[r2SCAN] Ga2Zn3Ba3 [Cmcm, orthorhombic]: unscreened Drude plasma energy = 2.78 eV, smallest principal Drude plasma energy ħω_p = 1.74 eV, energy of the lowest plasmon mode = 9.67 eV, absorptance averaged over the solar spectrum in the opaque limit = 48 %, daylight transmittance of a 10 nm film = 32 %, width of the photon-energy range with hyperbolic dispersion = 0.00 eV
[r2SCAN] Ni4LaSi [Cmmm, orthorhombic]: ħω_p,a = 3.3 eV, plasma frequency along the b axis = 4.5 eV, ħω_p,c = 3.8 eV
[r2SCAN] Al5Ba5Sb [P-6m2, hexagonal]: interband part of Im ε(ω) at a photon energy of 3 eV = 14, interband part of Im ε(ω) at a photon energy of 5 eV = 4.0
[r2SCAN] PtPdSc2 [P4/mmm, tetragonal]: DOS(E_F) (with SOC) = 0.56 per eV per atom
[PBEsol] TaZr2Ge2 [P4/mbm, tetragonal]: magnetic moment per atom = 0.00 μ_B/atom
[r2SCAN] Zn3Pt2Ni [P4/mmm, tetragonal]: compression modulus = 188 GPa
[r2SCAN+rVV10 with HSE06 band edges] Ba2GeTe2Se2 [P21/m], Se on Te's site, site 2e at 0.61 0.25 0.4, in the growth that favours it most: formation energy at the VBM for charge state 0 = -0.03 eV, formation energy at the VBM for charge state -2 = 3.27 eV
[r2SCAN with spin–orbit coupling] VRh2Ge [I4/mmm, tetragonal]: magnetic anisotropy constant K = 0.70 MJ/m³, MCA energy = 0.24 meV per magnetic atom, anisotropy field = 6.4 T, hardness parameter κ = 3.39, upper bound on (BH)_max = 15 kJ/m³, spin magnetization μ₀M = 0.28 T
[r2SCAN] Mg2ZnSn [Fm-3m]: minimum Mg–Sn interatomic distance = 3.00 Å, minimum Mg–Zn interatomic distance = 3.00 Å
[PBEsol] aluminum niobate [P2_12_12, orthorhombic]: electron effective mass = 1.22 m0
[MACE-MPA-0 (machine-learned potential)] BiAlMg2O6 [R3, rhombohedral]: cell volume per atom = 11.1 Å³ per atom
[r2SCAN] InAuPt4 [P2_1/m, monoclinic]: DOS at the Fermi level = 0.61 per eV per atom